Crystal; Space group; Theory; Spin moment of Fe [μB]; experimental value
schreibersite (Fe3P); -; optB88-vdW; 2.18; ordered moment = 2.12 μB (Fe3P type, for Fe, Fe(I) site, neutron diffraction)
inverse spinel MgFe2O4; Imma; DFT-PBE; 3.46; MgFe2O4 (spinel, Fd-3m): ordered moment = 2.48 μB (for Fe, Fe3+ on octahedral B site, 14 mol% Mg on A sites, neutron diffraction)